When AcTe₃ (Cmcm, No. 63) is calculated with rev-vdW-DF2, the volume of the unit cell (16 atoms) is 545.8 Å³.

When AuAg4 (I4/m) is calculated with r2SCAN meta-GGA, the volume of the unit cell is 173.2 Å³ and the number of atoms in the cell is 10.

We ran r2SCAN meta-GGA on CaNi₂Al₃ (Cmcm, No. 63) and found that its volume of the unit cell is 395.5 Å³, its number of atoms in the cell is 24 and its volume per atom is 16.48 Å³.

When LiCo₅S₈ (F4̄3m, No. 216) is calculated with r2SCAN meta-GGA, the volume of the unit cell (Z = 4) is 859.0 Å³ and the volume per atom is 15.34 Å³.

When Fr2MoCuI6 (Fm-3m) is calculated with r2SCAN meta-GGA (remark: not the ground state), the volume of the unit cell (Z = 4) is 1536 Å³.

We ran r2SCAN+U on Sr₆Co₃ScO₁₂ (P1, No. 1) and found that its volume of the unit cell (22 atoms) is 282.7 Å³.

When U4Co4GaAl (P4/m) is calculated with DFT (PBEsol), the volume of the unit cell is 163.2 Å³ and the number of atoms in the cell is 10.

When AgCuInGaSe₄ (I4̄, No. 82) is calculated with r2SCAN+rVV10, the volume of the unit cell (Z = 2) is 389.4 Å³ and the volume per atom is 24.34 Å³.

When CaF2 (Fm-3m) is calculated with r2SCAN+rVV10, the volume of the unit cell is 159.0 Å³ and the number of formula units Z is 4.

When RbNa7Co2O6 (C2/m) is calculated with r2SCAN+U, the volume of the unit cell is 500.2 Å³, the number of formula units Z is 2 and the volume per atom is 15.63 Å³.

When Rb6Li2Ag4BiSb3 (Cm) is calculated with MACE-MPA-0 (machine-learned potential) (remark: doubtful: it relaxed to a cell whose proportions differ from the given one's by over 8%), the volume of the unit cell is 1156 Å³, the number of formula units Z is 2 and the volume per atom is 36.12 Å³.

When aluminium sulfide (Al₂S₃) (R3̄c, No. 167) is calculated with r2SCAN+rVV10, the volume of the unit cell (hexagonal axes) is 513.9 Å³ and the number of atoms in the cell is 30.

When luzonite AlGa₃As₄ is calculated with DFT (PBEsol), the volume of the unit cell is 182.0 Å³ and the number of formula units Z is 1.

When Ag₂TlBSe₄ (I4̄, No. 82) is calculated with AM05, the volume of the unit cell is 377.3 Å³ and the number of formula units Z is 2.

We ran DFT (PBEsol) on V4CAs3 (P63/mmc) and found that its volume of the unit cell is 208.0 Å³ and its number of atoms in the cell is 16.

We ran r2SCAN meta-GGA on ScWO₄F (C2/c, No. 15) and found that its volume of the unit cell (28 atoms) is 447.4 Å³.

We ran DFT-LDA on CsW2O6 (Fd-3m) and found that its volume of the unit cell (72 atoms) is 1086 Å³ and its volume per atom is 15.09 Å³.

When CsCl-type NaBr (Pm-3m) is calculated with DFT (PBEsol), the volume of the unit cell (2 atoms) is 48.85 Å³.

We ran r2SCAN meta-GGA on V₅MnFe₄ (P4/mmm, No. 123) (remark: doubtful) and found that its volume of the unit cell (Z = 1) is 128.9 Å³.

We ran DFT (PBEsol) on Nb₃Al₂C (P4₁32, No. 213) and found that its volume of the unit cell is 350.7 Å³, its number of atoms in the cell is 24 and its volume per atom is 14.61 Å³.

When CoPtNi₆Si₄ (Pm, No. 6) is calculated with MACE-MPA-0 (machine-learned potential), the volume of the unit cell (12 atoms) is 137.0 Å³ and the volume per atom is 11.41 Å³.

When NiPdGe₂O₈ (Imm2, No. 44) is calculated with PET-MAD-S 1.6 (machine-learned potential), the volume of the unit cell is 228.2 Å³, the number of atoms in the cell is 24 and the volume per atom is 9.510 Å³.

We ran PET-MAD-S 1.6 (machine-learned potential) on zinc-blende beryllium sulphide (F4̄3m, No. 216) and found that its volume of the unit cell (Z = 4) is 115.4 Å³.

We ran SevenNet-l3i5 (machine-learned potential) on Mn₄Pt₂CuAg (C222, No. 21) and found that its volume of the unit cell (Z = 2) is 229.2 Å³.